crystal; space group; functional; remark; result
P; No. 53; MACE-MPA-0+D3(BJ) (machine-learned potential); doubtful: it relaxed to a cell whose proportions differ from the given one's by over 8%; "volume of the conventional unit cell (4 atoms) 60.11 Å³; volume per atom 15.03 Å³"
Au3 Ga1 Sr2; No. 25; DFT-r2SCAN; -; "volume of the conventional unit cell 151.2 Å³; number of formula units Z 1; volume per atom 25.20 Å³"
Fe2 Ga2 Se5; No. 164; BEEF-vdW; not the ground state; "volume of the conventional unit cell 212.0 Å³; number of formula units Z 1"
WGa4; Im-3m; DFT-r2SCAN; -; "volume of the conventional unit cell 199.6 Å³; number of formula units Z 2"
Al8 S1 Se5 Te2; No. 6; PBE+D3(BJ); -; "volume of the conventional unit cell 412.6 Å³; number of formula units Z 1"
SrAg10Al2; Fmmm; DFT-r2SCAN; -; "volume of the conventional unit cell (Z = 4) 977.6 Å³; volume per atom 18.80 Å³"
Ag1 Co2 Cu3 Sn2; No. 38; MACE-MPA-0 (machine-learned potential); -; volume of the conventional unit cell (16 atoms) 233.5 Å³
Ca1 Hg1 I2; No. 166; DFT-HSE06; -; volume of the conventional unit cell (hexagonal axes, 12 atoms) 580.2 Å³
Cu2 Ge1 O4 Sn1; No. 99; vdW-DF-C09; -; "volume of the conventional unit cell 106.5 Å³; number of formula units Z 1"
TiVW4; P4/mmm; DFT-r2SCAN; -; "volume of the conventional unit cell 92.40 Å³; number of formula units Z 1"
O3 Se1 Sr1; No. 62; DFT-r2SCAN; -; "volume of the conventional unit cell (20 atoms) 306.2 Å³; volume per atom 15.31 Å³"
Pb1 Te3; No. 129; PET-OMAD-S (machine-learned potential); -; volume of the conventional unit cell (8 atoms) 257.5 Å³
N2 S1 Se1 Te1 Y4; No. 8; DFT-r2SCAN; -; volume of the conventional unit cell (Z = 2) 417.8 Å³
MnAuP; P-62m; DFT-PBE; -; "volume of the conventional unit cell (Z = 3) 148.1 Å³; volume per atom 16.45 Å³"
Ca1 O4 Sn1 Sr1; No. 63; DFT-r2SCAN; -; "volume of the conventional unit cell (Z = 4) 402.1 Å³; volume per atom 14.36 Å³"
Ni1 Ru3 W2; No. 8; optPBE-vdW; -; "volume of the conventional unit cell 172.4 Å³; number of formula units Z 2"
Ba2 Bi1 O6 Sn1; No. 225; TPSS; -; "volume of the conventional unit cell 628.4 Å³; number of atoms in the cell 40"
Co1 Fe4 Mn3; No. 12; MEAM (force field); -; volume of the conventional unit cell (Z = 2) 188.7 Å³
Ba5Sb3; I4/mcm; DFT-r2SCAN; -; "volume of the conventional unit cell 1330 Å³; number of atoms in the cell 32; volume per atom 41.57 Å³"
Zn7Rh2; P-31m; DFT-PBEsol; -; "volume of the conventional unit cell 123.2 Å³; number of formula units Z 1"
Cd1 Hg2 Se2 Te1; No. 36; r²SCAN+rVV10; -; volume of the conventional unit cell (24 atoms) 736.8 Å³
Au2 In1 Te3; No. 9; r²SCAN+rVV10; -; volume of the conventional unit cell (Z = 4) 756.5 Å³
SrSn2; P6/mmm; DFT-PBEsol; -; volume of the conventional unit cell (3 atoms) 95.55 Å³
Y6CrIn2N3; C2/m; SOGGA; -; volume of the conventional unit cell (24 atoms) 479.5 Å³